First-principles data

Task: estimate the DFT (LDA) result for orthorhombic GaBNAs (Pmc2$_{1}$).
Answer: unit cell volume (Z = 2) 99.15 Å³

Task: estimate the optPBE-vdW result for orthorhombic InCuPt$_{2}$ (Cmmm).
Answer: unit cell volume (Z = 2) 129.7 Å³

Task: estimate the PET-OMAD-S (machine-learned potential) result for TiTa2W3 (Cmm2).
Answer: unit cell volume (Z = 2) 196.6 Å³ and volume per atom 16.38 Å³

Q: What does MACE-MPA-0 (machine-learned potential) give for Li5ZrNAs2 (P4/mmm)?
A: The unit cell volume (9 atoms) is 136.4 Å³.

Q: What does HSE12 give for orthorhombic Ge$_{7}$C (Amm2)?
A: The unit cell volume (Z = 2) is 317.2 Å³ and the volume per atom is 19.82 Å³.

Q: What does r2SCAN+rVV10 give for trigonal TiTe$_{2}$O$_{6}$ (P3)?
A: The unit cell volume is 123.3 Å³ and the number of formula units Z is 1.

Task: estimate the PET-MAD-S 1.6+D3(BJ) (machine-learned potential) result for monoclinic BiSbTe$_{3}$ (C2/m).
Answer: unit cell volume 680.6 Å³ and number of atoms in the cell 20

Q: What does DFT (r2SCAN) give for rhombohedral V$_{2}$Mo$_{2}$C$_{3}$ (R3m)?
A: The unit cell volume (hexagonal axes, 21 atoms) is 220.5 Å³.

Q: What does hybrid DFT (HSE06) give for orthorhombic Pt$_{2}$YLa (Amm2)?
A: The unit cell volume is 189.6 Å³, the number of atoms in the cell is 8 and the volume per atom is 23.70 Å³.

Q: What does PBE+D3 give for rock-salt CdTe (Fm-3m)?
A: The unit cell volume (Z = 4) is 220.0 Å³.

Q: What does DFT (LDA) give for monoclinic PtNbS$_{4}$ (P2/m)?
A: The unit cell volume is 109.5 Å³ and the number of atoms in the cell is 6.

Q: What does DFT (PBEsol) give for monoclinic LiK$_{2}$AsO$_{4}$ (P2$_{1}$/c)?
A: The unit cell volume (32 atoms) is 507.8 Å³.

Task: estimate the r2SCAN+rVV10 result for monoclinic AlN$_{2}$O$_{6}$F (C2/c).
Answer: unit cell volume 446.0 Å³ and number of formula units Z 4

Q: What does DFT (LDA) give for rhombohedral InScO$_{3}$ (R3c)?
A: The unit cell volume (hexagonal axes, 30 atoms) is 356.6 Å³ and the volume per atom is 11.89 Å³.

Q: What does TM give for monoclinic NbCrN$_{2}$ (Cm)?
A: The unit cell volume (Z = 2) is 78.32 Å³ and the volume per atom is 9.790 Å³.

Q: What does SCAN give for tetragonal PdRh$_{2}$MgB (P4/mmm)?
A: The unit cell volume (5 atoms) is 68.12 Å³.